Within r2SCAN, NiCuAu (C2/m, #12) is found to have a resistivity times mean free path along worst axis of 13.4 ×10⁻¹⁶ Ω m².
MgNiSn2 (Cmmm, #65) was studied in r2SCAN, where its resistivity times mean free path along worst axis equals 27.6 ×10⁻¹⁶ Ω m².
Au2InBi (Pm, #6) was studied in r2SCAN, where its resistivity times mean free path along worst axis equals 14.0 ×10⁻¹⁶ Ω m².
Hf2AuZn2 (P4/mbm) was studied in r2SCAN, where its resistivity times mean free path along worst axis equals 35.6 ×10⁻¹⁶ Ω m².